Computed values

Formula, Space group, Method, Result
cubic CsGeI3, Pm-3m, PBEsol, cell volume 202.3 Å³; number of formula units Z 1; volume per atom 40.46 Å³
hexagonal ScSn3, #194, PET-OMAD-S (machine-learned potential), conventional cell volume (Z = 2) 190.2 Å³